Computed values

According to r²SCAN+rVV10, amorphous Ag11Te89 (remark: a learned potential made the glass; its conductivities tend to be high) has a glass-limit thermal conductivity at 300 K from Cahill's formula of 0.26 W m-1 K-1, a Cahill-Pohl lower limit to the thermal conductivity at high T of 0.26 W m-1 K-1, a speed of sound (longitudinal) of 2.38 km/s and a transverse elastic wave velocity of 1.24 km/s. According to r²SCAN+rVV10, a-Se0.43Ge0.38Ga0.19 (remark: a learned potential made the glass; its conductivities tend to be high) has a glass-limit thermal conductivity at 300 K from Cahill's formula of 0.44 W m-1 K-1, a Cahill-Pohl lower limit to the thermal conductivity at high T of 0.45 W m-1 K-1, a speed of sound (longitudinal) of 3.29 km/s and a transverse elastic wave velocity of 1.84 km/s. At the r²SCAN+rVV10 level, a-Sn0.29In0.28Al0.25Zn0.18O1.55 (remark: a learned potential made the glass) shows a glass-limit thermal conductivity at 300 K from Cahill's formula of 1.0 W m-1 K-1, a Cahill-Pohl lower limit to the thermal conductivity at high T of 1.2 W m-1 K-1, a speed of sound (longitudinal) of 5.62 km/s and a transverse elastic wave velocity of 2.79 km/s. At the r²SCAN+rVV10 level, amorphous Al74Sr26 oxide (remark: a learned potential made the glass) shows a glass-limit thermal conductivity at 300 K from Cahill's formula of 1.1 W m-1 K-1, a Cahill-Pohl lower limit to the thermal conductivity at high T of 1.3 W m-1 K-1, a speed of sound (longitudinal) of 6.19 km/s and a transverse elastic wave velocity of 3.31 km/s. At the r²SCAN+rVV10 level, a-Ti0.5Bi0.45Ge0.05O1.78 (remark: a learned potential made the glass) shows a glass-limit thermal conductivity at 300 K from Cahill's formula of 0.75 W m-1 K-1, a Cahill-Pohl lower limit to the thermal conductivity at high T of 0.80 W m-1 K-1, a speed of sound (longitudinal) of 4.01 km/s and a transverse elastic wave velocity of 2.14 km/s. At the r²SCAN+rVV10 level, a-Hf0.68Si0.32Ox (remark: a learned potential made the glass) shows a glass-limit thermal conductivity at 300 K from Cahill's formula of 0.90 W m-1 K-1, a Cahill-Pohl lower limit to the thermal conductivity at high T of 1.0 W m-1 K-1, a speed of sound (longitudinal) of 4.73 km/s and a transverse elastic wave velocity of 2.56 km/s. According to r²SCAN+rVV10, a-Te0.89Ge0.11 (remark: a learned potential made the glass; its conductivities tend to be high) has a glass-limit thermal conductivity at 300 K from Cahill's formula of 0.22 W m-1 K-1, a Cahill-Pohl lower limit to the thermal conductivity at high T of 0.23 W m-1 K-1, a speed of sound (longitudinal) of 2.15 km/s and a transverse elastic wave velocity of 1.14 km/s. According to r²SCAN+rVV10, a-Al0.69Si0.23Ca0.08O1.58 (remark: a learned potential made the glass) has a glass-limit thermal conductivity at 300 K from Cahill's formula of 1.3 W m-1 K-1, a Cahill-Pohl lower limit to the thermal conductivity at high T of 1.6 W m-1 K-1, a speed of sound (longitudinal) of 7.00 km/s and a transverse elastic wave velocity of 3.97 km/s. At the r²SCAN+rVV10 level, amorphous hafnium silicon oxynitride (Hf0.87Si0.13O1.797N0.135) (remark: a learned potential made the glass) shows a glass-limit thermal conductivity at 300 K from Cahill's formula of 0.94 W m-1 K-1, a Cahill-Pohl lower limit to the thermal conductivity at high T of 1.0 W m-1 K-1, a speed of sound (longitudinal) of 4.94 km/s and a transverse elastic wave velocity of 2.55 km/s. At the r²SCAN+rVV10 level, a-Sn0.49Zn0.26Al0.18In0.07O1.62 (remark: a learned potential made the glass) shows a glass-limit thermal conductivity at 300 K from Cahill's formula of 1.0 W m-1 K-1, a Cahill-Pohl lower limit to the thermal conductivity at high T of 1.1 W m-1 K-1, a speed of sound (longitudinal) of 5.31 km/s and a transverse elastic wave velocity of 2.79 km/s. According to r²SCAN+rVV10, a-Si0.35Ti0.07Te0.58Ox (remark: a learned potential made the glass) has a glass-limit thermal conductivity at 300 K from Cahill's formula of 0.71 W m-1 K-1, a Cahill-Pohl lower limit to the thermal conductivity at high T of 0.76 W m-1 K-1, a speed of sound (longitudinal) of 3.79 km/s and a transverse elastic wave velocity of 2.23 km/s. At the r²SCAN+rVV10 level, amorphous La40Al38Ge22 oxide (remark: a learned potential made the glass) shows a glass-limit thermal conductivity at 300 K from Cahill's formula of 0.88 W m-1 K-1, a Cahill-Pohl lower limit to the thermal conductivity at high T of 0.98 W m-1 K-1, a speed of sound (longitudinal) of 5.01 km/s and a transverse elastic wave velocity of 2.65 km/s. According to r²SCAN+rVV10, amorphous carbon-hydrogen (57 at.% C and 43 at.% H, density 2.481 g/cm³) (remark: a learned potential made the glass; the glass is under strong stress) has a glass-limit thermal conductivity at 300 K from Cahill's formula of 2.1 W m-1 K-1, a Cahill-Pohl lower limit to the thermal conductivity at high T of 5.9 W m-1 K-1, a speed of sound (longitudinal) of 14.0 km/s and a transverse elastic wave velocity of 8.16 km/s. At the r²SCAN+rVV10 level, a-Se0.57As0.21In0.17Ag0.05 (remark: a learned potential made the glass; its conductivities tend to be high) shows a glass-limit thermal conductivity at 300 K from Cahill's formula of 0.31 W m-1 K-1, a Cahill-Pohl lower limit to the thermal conductivity at high T of 0.32 W m-1 K-1, a speed of sound (longitudinal) of 2.58 km/s and a transverse elastic wave velocity of 1.33 km/s. At the r²SCAN+rVV10 level, amorphous carbon-hydrogen (54 at.% C and 46 at.% H, density 1.783 g/cm³) (remark: a learned potential made the glass) shows a glass-limit thermal conductivity at 300 K from Cahill's formula of 1.9 W m-1 K-1, a Cahill-Pohl lower limit to the thermal conductivity at high T of 3.0 W m-1 K-1, a speed of sound (longitudinal) of 9.02 km/s and a transverse elastic wave velocity of 4.71 km/s. At the r²SCAN+rVV10 level, a-Te0.37Se0.28Ge0.2Sb0.15 (remark: a learned potential made the glass; its conductivities tend to be high) shows a glass-limit thermal conductivity at 300 K from Cahill's formula of 0.24 W m-1 K-1, a Cahill-Pohl lower limit to the thermal conductivity at high T of 0.24 W m-1 K-1, a speed of sound (longitudinal) of 2.18 km/s and a transverse elastic wave velocity of 1.16 km/s. According to r²SCAN+rVV10, amorphous boron-carbon-hydrogen (78 at.% B, 13 at.% C and 9 at.% H, density 2.095 g/cm³) (remark: a learned potential made the glass) has a glass-limit thermal conductivity at 300 K from Cahill's formula of 1.9 W m-1 K-1, a Cahill-Pohl lower limit to the thermal conductivity at high T of 3.6 W m-1 K-1, a speed of sound (longitudinal) of 11.6 km/s and a transverse elastic wave velocity of 7.21 km/s. According to r²SCAN+rVV10, amorphous indium gallium oxide (Ga/(In+Ga) = 0.39) (remark: a learned potential made the glass) has a glass-limit thermal conductivity at 300 K from Cahill's formula of 0.95 W m-1 K-1, a Cahill-Pohl lower limit to the thermal conductivity at high T of 1.1 W m-1 K-1, a speed of sound (longitudinal) of 5.25 km/s and a transverse elastic wave velocity of 2.64 km/s. According to r²SCAN+rVV10, a-Al0.49Si0.32P0.19O1.85 (remark: a learned potential made the glass) has a glass-limit thermal conductivity at 300 K from Cahill's formula of 1.1 W m-1 K-1, a Cahill-Pohl lower limit to the thermal conductivity at high T of 1.4 W m-1 K-1, a speed of sound (longitudinal) of 6.33 km/s and a transverse elastic wave velocity of 3.66 km/s. At the r²SCAN+rVV10 level, amorphous hafnium scandium oxynitride (Hf0.69Sc0.31O1.274N0.381) (remark: a learned potential made the glass) shows a glass-limit thermal conductivity at 300 K from Cahill's formula of 0.96 W m-1 K-1, a Cahill-Pohl lower limit to the thermal conductivity at high T of 1.1 W m-1 K-1, a speed of sound (longitudinal) of 5.08 km/s and a transverse elastic wave velocity of 2.67 km/s. At the r²SCAN+rVV10 level, a-Ta0.66Nb0.18Zr0.11La0.05O2.4 (remark: a learned potential made the glass) shows a glass-limit thermal conductivity at 300 K from Cahill's formula of 0.78 W m-1 K-1, a Cahill-Pohl lower limit to the thermal conductivity at high T of 0.84 W m-1 K-1, a speed of sound (longitudinal) of 4.15 km/s and a transverse elastic wave velocity of 2.25 km/s. At the r²SCAN+rVV10 level, a-Si0.69La0.21Al0.1O1.85 (remark: a learned potential made the glass) shows a glass-limit thermal conductivity at 300 K from Cahill's formula of 0.94 W m-1 K-1, a Cahill-Pohl lower limit to the thermal conductivity at high T of 1.1 W m-1 K-1, a speed of sound (longitudinal) of 5.20 km/s and a transverse elastic wave velocity of 2.89 km/s. According to r²SCAN+rVV10, a-Se0.44Sb0.27As0.17Ge0.12 (remark: a learned potential made the glass; its conductivities tend to be high) has a glass-limit thermal conductivity at 300 K from Cahill's formula of 0.28 W m-1 K-1, a Cahill-Pohl lower limit to the thermal conductivity at high T of 0.29 W m-1 K-1, a speed of sound (longitudinal) of 2.37 km/s and a transverse elastic wave velocity of 1.28 km/s. According to r²SCAN+rVV10, a-Hf0.52Zr0.31Si0.17Ox (remark: a learned potential made the glass) has a glass-limit thermal conductivity at 300 K from Cahill's formula of 0.94 W m-1 K-1, a Cahill-Pohl lower limit to the thermal conductivity at high T of 1.0 W m-1 K-1, a speed of sound (longitudinal) of 4.97 km/s and a transverse elastic wave velocity of 2.61 km/s. At the r²SCAN+rVV10 level, a-Ta0.44Hf0.32Y0.24O2.1 (remark: a learned potential made the glass) shows a glass-limit thermal conductivity at 300 K from Cahill's formula of 0.85 W m-1 K-1, a Cahill-Pohl lower limit to the thermal conductivity at high T of 0.94 W m-1 K-1, a speed of sound (longitudinal) of 4.60 km/s and a transverse elastic wave velocity of 2.33 km/s.